formula & symmetry & case & method & surface energy of the lowest termination of (001) at the N-rich limit [J/m²] & work function of the lowest termination of (001) at the N-rich limit [eV] \\
\hline
Ti$_3$N & R$\bar{3}$c, rhombohedral & face: (0 0 1), rich: N & r2SCAN meta-GGA & 2.17 & 4.52 \\